Simulation summary

## AlN2Sc in No. 26, at a temperature of 300 K
DFT (r2SCAN) results
percentage ratio of third-order to harmonic forces under classical thermal sampling: 14
percent of heat-carrying phonon scattering due to four-phonon processes: 3
percentage of κ_lat carried by phonon coherences: 0.00

## Ba2RhTaO6 in P63/mmc, at 300 K
DFT (r2SCAN) results
percentage ratio of third-order to harmonic forces under classical thermal sampling: 14
percent of heat-carrying phonon scattering due to four-phonon processes: 7
percentage of κ_lat carried by phonon coherences: 10

## Mo2O6W in No. 136, at a temperature of 600 K
r2SCAN+U results
percentage ratio of third-order to harmonic forces under classical thermal sampling: 21
percent of heat-carrying phonon scattering due to four-phonon processes: 7
percentage of κ_lat carried by phonon coherences: 5

## Ce3CuS7Si in No. 173, at a temperature of 300 K
DFT (r2SCAN) results
percentage ratio of third-order to harmonic forces under classical thermal sampling: 17
percent of heat-carrying phonon scattering due to four-phonon processes: 4
percentage of κ_lat carried by phonon coherences: 7

## AgB3O5 in No. 33, at a temperature of 600 K
DFT (r2SCAN) results
percentage ratio of third-order to harmonic forces under classical thermal sampling: 15
percent of heat-carrying phonon scattering due to four-phonon processes: 13
percentage of κ_lat carried by phonon coherences: 50

## Sr2TiO(PO4)2 in Cc, at 300 K
DFT (r2SCAN) results
percentage ratio of third-order to harmonic forces under classical thermal sampling: 13
percent of heat-carrying phonon scattering due to four-phonon processes: 12
percentage of κ_lat carried by phonon coherences: 25

## ScSnNbO6 in P42nm, at 300 K
DFT (r2SCAN) results
percentage ratio of third-order to harmonic forces under classical thermal sampling: 14
percent of heat-carrying phonon scattering due to four-phonon processes: 5
percentage of κ_lat carried by phonon coherences: 5

## SmCrTeO6 in P-31c, at 600 K
r2SCAN+U results
percentage ratio of third-order to harmonic forces under classical thermal sampling: 19
percent of heat-carrying phonon scattering due to four-phonon processes: 8
percentage of κ_lat carried by phonon coherences: 10

## Ag2AlMnTe4 in No. 82, at a temperature of 300 K
r2SCAN+rVV10 results
percentage ratio of third-order to harmonic forces under classical thermal sampling: 25
percent of heat-carrying phonon scattering due to four-phonon processes: 28
percentage of κ_lat carried by phonon coherences: 4

## MnNiO7P2 in No. 5, at a temperature of 300 K
r2SCAN+U results
percentage ratio of third-order to harmonic forces under classical thermal sampling: 13
percentage of κ_lat carried by phonon coherences: 26

## B2CoGaO6 in No. 148, at a temperature of 600 K
r2SCAN+U results
percentage ratio of third-order to harmonic forces under classical thermal sampling: 17
percent of heat-carrying phonon scattering due to four-phonon processes: 6
percentage of κ_lat carried by phonon coherences: 4

## Ca12Be17O29 in F-43m, at 600 K
DFT (r2SCAN) results
percentage ratio of third-order to harmonic forces under classical thermal sampling: 21
percent of heat-carrying phonon scattering due to four-phonon processes: 6
percentage of κ_lat carried by phonon coherences: 30

## SScSe in No. 2, at a temperature of 300 K
DFT (r2SCAN) results
percentage ratio of third-order to harmonic forces under classical thermal sampling: 18
percent of heat-carrying phonon scattering due to four-phonon processes: 7
percentage of κ_lat carried by phonon coherences: 6

## YScN2 in R-3m, at 600 K
DFT (r2SCAN) results
percentage ratio of third-order to harmonic forces under classical thermal sampling: 15
percent of heat-carrying phonon scattering due to four-phonon processes: 12
percentage of κ_lat carried by phonon coherences: 7

## calcium thiogallate (CaGa2S4) in No. 66, at a temperature of 600 K
DFT (r2SCAN) results
percentage ratio of third-order to harmonic forces under classical thermal sampling: 24
percent of heat-carrying phonon scattering due to four-phonon processes: 15
percentage of κ_lat carried by phonon coherences: 15

## C2CrCsO6 in No. 148, at a temperature of 300 K
r2SCAN+U results
percentage ratio of third-order to harmonic forces under classical thermal sampling: 13
percent of heat-carrying phonon scattering due to four-phonon processes: 14
percentage of κ_lat carried by phonon coherences: 5

## BaCr2La2O7 in No. 139, at a temperature of 300 K
r2SCAN+U results
percentage ratio of third-order to harmonic forces under classical thermal sampling: 13
percent of heat-carrying phonon scattering due to four-phonon processes: 9
percentage of κ_lat carried by phonon coherences: 6

## In3O6Sn in No. 148, at a temperature of 600 K
DFT (r2SCAN) results
percentage ratio of third-order to harmonic forces under classical thermal sampling: 28
percent of heat-carrying phonon scattering due to four-phonon processes: 11
percentage of κ_lat carried by phonon coherences: 24

## S3ScY in No. 62, at a temperature of 300 K
DFT (r2SCAN) results
percentage ratio of third-order to harmonic forces under classical thermal sampling: 16
percent of heat-carrying phonon scattering due to four-phonon processes: 9
percentage of κ_lat carried by phonon coherences: 14

## Tm2Si2O7 in C2/m, at 600 K
DFT (r2SCAN) results
percentage ratio of third-order to harmonic forces under classical thermal sampling: 19
percent of heat-carrying phonon scattering due to four-phonon processes: 19
percentage of κ_lat carried by phonon coherences: 10

## F6GeNi in No. 163, at a temperature of 600 K
r2SCAN+U results
percentage ratio of third-order to harmonic forces under classical thermal sampling: 23
percent of heat-carrying phonon scattering due to four-phonon processes: 14
percentage of κ_lat carried by phonon coherences: 13

## CoCr2SSe3 in No. 8, at a temperature of 600 K
DFT (r2SCAN) results
percentage ratio of third-order to harmonic forces under classical thermal sampling: 24
percent of heat-carrying phonon scattering due to four-phonon processes: 15
percentage of κ_lat carried by phonon coherences: 11

## GdMoN3 in No. 15, at a temperature of 300 K
DFT (r2SCAN) results
percentage ratio of third-order to harmonic forces under classical thermal sampling: 13
percent of heat-carrying phonon scattering due to four-phonon processes: 7
percentage of κ_lat carried by phonon coherences: 6

## Ba4CeMn3O12 in No. 166, at a temperature of 600 K
r2SCAN+U results
percentage ratio of third-order to harmonic forces under classical thermal sampling: 21
percent of heat-carrying phonon scattering due to four-phonon processes: 19
percentage of κ_lat carried by phonon coherences: 31